| formula | symmetry | system | method | remark | result |
|---|---|---|---|---|---|
| Mo4 S1 Te7 | P3m1, no. 156 | -1% uniaxial deformation along [0001] | rVV10 | without LO-TO splitting | highest-frequency Γ mode without LO–TO splitting 345 cm⁻¹ |
| CaCoIr2Ga4 | R-3m | - | DFT-r2SCAN | - | d(log moment)/d(log volume) 1.62; inverse volume compressibility 93.3 GPa |
| Cs5 O6 Re1 | C2/m, no. 12 | - | r2SCAN shifted to the HSE06 gap | - | refractive index at 589 nm for light polarized at 7° to a 2.05; refractive index for 589 nm light polarised parallel to the b-axis 2.06; refractive index at 589 nm nearly normal to the ab plane 2.09 |
| Al2 Ba1 O7 Sb2 | R32, no. 155 | -1.2% uniaxial deformation along [11-20] | DFT-PBEsol | - | lowest zone-center optical phonon frequency (negative if imaginary) 43.96 cm⁻¹; average high-frequency dielectric constant 3.535; n_avg (long-wavelength limit, mean over directions) 1.880 |
| Ge1 O2 Rb2 Se1 | C2/m, no. 12 | - | r2SCAN+rVV10 | - | shortest Ge–O distance 1.71 angstrom; shortest Ge–Se distance 2.29 angstrom; shortest Rb–O distance 2.83 angstrom |
| Fe3Pt12Al | P4/mmm | - | DFT-r2SCAN | - | E_f -0.40 eV per atom |
| Bi2 In1 Ni1 O6 | Pc, no. 7 | - | DFT-HSE06 | - | maximum magnitude of the atomic-sphere moment μ(Ni) 1.71 μ_B; maximum magnitude of the atomic-sphere moment μ(O) 0.22 μ_B |
| Co1 Mg3 Sc4 | P4/mmm, no. 123 | - | DFT-r2SCAN | - | absorptive part of the interband relative permittivity at 0.5 eV 50; absorptive part of the interband relative permittivity at 0.75 eV 42; absorptive part of the interband relative permittivity at 1 eV 32; absorptive part of the interband relative permittivity at 1.25 eV 25; absorptive part of the interband relative permittivity at 1.5 eV 18; absorptive part of the interband relative permittivity at 2 eV 14 |
| CsPaBr6 | R-3m | - | r2SCAN+rVV10 | - | mean Bader atomic volume of cesium 44.9 Å3; mean Bader atomic volume of protactinium 18.8 Å3; mean Bader atomic volume of bromine 41.2 Å3 |
| In3 N8 Sc5 | Immm, no. 71 | - | PET-OMAD-S (machine-learned potential) | - | atomic volume 11.7 A^3/atom |
| C1 Mn2 Zn1 | P63/mmc, no. 194 | - | DFT-r2SCAN | - | mean Bader effective charge QB of Mn 0.82 e; mean Bader effective charge QB of Zn -0.27 e; mean Bader effective charge QB of C -1.38 e |
| Fe15Ni | Pm-3m | - | DFT-r2SCAN | - | Fe RMS displacement per axis at 0 K 0.039 angstrom; Ni RMS displacement per axis at 0 K 0.039 angstrom |
| RbCsO | F-43m | - | DFT-PBEsol | - | lowest zone-center optical phonon frequency (negative if imaginary) 100.1 cm⁻¹; average high-frequency dielectric constant 4.056; lowest photon energy hν with α ≥ 10 μm⁻¹ 2.741 eV; reflectance (589 nm) 17.08 %; real refractive index (589 nm) 2.409; k at 589 nm 0.006 |
| Al1 P1 Si1 | P3m1, no. 156 | -4.5% uniaxial deformation along [0001] | DFT (LDA) | - | strain energy per atom 21.04 meV atom⁻¹; uniaxial stress (tension positive) -7.401 GPa |
| Ag3 Au2 K1 (20-21) | P6/mmm, no. 191 | - | DFT-r2SCAN | - | vacuum work function 3.53 eV |
| CrF3·3H2O | R3m, no. 160 | - | r2SCAN+U+rVV10 | - | Cr local moment 2.39 μ_B |
| Er2 O4 Se1 Si1 | Pbcm, no. 57 | for T = 300 K | DFT-r2SCAN | - | median mean free path (MFP) of heat-conducting phonons 16 nm; median group velocity of heat-carrying phonons 2.2 km/s; median phonon scattering time for heat-carrying modes 7.6 ps |
| Cl6 Fr2 K1 Lu1 | Fm-3m, no. 225 | - | DFT-HSE06 | - | calculated band gap 6.44 eV |
| C3 P3 Ta2 V4 | C2/c, no. 15 | - | DFT-r2SCAN | - | N(EF) 0.43 per eV per atom |
| Cu2CdGeSe3S | Cm | Sb on Ge's site | r2SCAN with HSE06 band edges | - | unpaired-spin count for q = +1 0.00; unpaired-spin count for q = 0 1 |
| Mg4 Pd1 Y1 | Pmma, no. 51 | - | DFT-r2SCAN | - | E_f -0.34 eV per atom |
| Al3 As4 Ga1 Mg4 O4 | P1, no. 1 | - | HLE16 | - | average high-frequency dielectric constant 5.901; n_avg (long-wavelength limit, mean over directions) 2.429 |
| V8Ni | I4/mmm | - | DFT-r2SCAN | - | atomic volume 12.9 A^3/atom |
| Ca1 In2 Mg5 | Immm, no. 71 | - | DFT-r2SCAN | - | hyperbolic bandwidth 0.00 eV; mean imaginary dielectric constant ε₂ due to interband transitions at wavelengths of 800 to 2500 nm 41 |